Computed values

triclinic CaLaFe₂Ge₄ (P1, triclinic)
functional: r2SCAN meta-GGA
per-atom electron population of the occupied La(5d) states: 2.3
barycentre of the filled part of the La 5d band referenced to the Fermi energy: -2.64 eV
per-atom electron population of the occupied La(4f) states: 0.2
barycentre of the filled part of the La 4f band referenced to the Fermi energy: -1.65 eV
per-atom electron population of the occupied Fe(3d) states: 6.8
barycentre of the filled part of the Fe 3d band referenced to the Fermi energy: -2.53 eV